DFT results

Within HSE (33% exact exchange) defect energies in mass action, Ge-doped (10^19.38 cm⁻³) GaSb alloyed with 35% AlSb and grown at 700 °C with an anion share of 0 is found to have a log10 of the holes per cm³ of 19.38, a log10 of the solubility per cm³ of 20.14 and a supersaturation of -0.339 eV.
GaAs (dopant: Be, doping density: 10^17.85/cm³, growth: 800 °C at anion share 0.5) was studied in VASP (PBEsol with hybrid band edges), where its log10 of the holes per cm³ equals 17.80, its log10 of the compensating charge per cm³ equals 14.22 and its supersaturation equals -0.925 eV.
Within VASP (PBEsol with hybrid band edges), InAs (dopant: Zn, doping density: 10^19.39/cm³, growth: 900 °C at anion share 0.53) is found to have a log10 of the holes per cm³ of 19.28, a log10 of the compensating charge per cm³ of 18.5, a log10 of the solubility per cm³ of 21.14 and a supersaturation of -0.338 eV.
GaSb doped with zinc (10^20.62 cm⁻³) and tellurium (10^20.3 cm⁻³) at a growth temperature of 700 °C and an anion share of 0.9 was studied in HSE (33% exact exchange) defect energies in mass action, where its log10 of the holes per cm³ equals 20.31, its log10 of the compensating charge per cm³ equals 19.63, its log10 of the solubility per cm³ equals 20.35 and its supersaturation equals 0.00994 eV.
AlSb (dopant: Zn, doping density: 10^18.7/cm³, growth: 520 °C at anion share 0.5) was studied in our DFT code (r2SCAN), where its log10 of the holes per cm³ equals 18.70 and its supersaturation equals -0.438 eV.
WS2 (dopant: Ta, doping density: 10^20.54/cm³, growth: 1100 °C at anion share 0.9) was studied in VASP (PBEsol with hybrid band edges), where its log10 of the holes per cm³ equals 20.54, its acceptor level equals 0.203 eV and its supersaturation equals 0.104 eV.
Nb-doped (10^20.68 cm⁻³) WSe2 alloyed with 30% WS2 and grown at 650 °C with an anion share of 0.7 was studied in VASP (PBEsol), where its log10 of the holes per cm³ equals 20.68, its acceptor level equals 0.0881 eV, its log10 of the solubility per cm³ equals 20.85 and its supersaturation equals -0.0917 eV.
GaP (dopant: Zn, doping density: 10^16.9/cm³, growth: 650 °C at anion share 0.5) was studied in VASP (PBEsol with hybrid band edges), where its log10 of the holes per cm³ equals 16.88, its log10 of the compensating charge per cm³ equals 12.84 and its supersaturation equals -0.661 eV.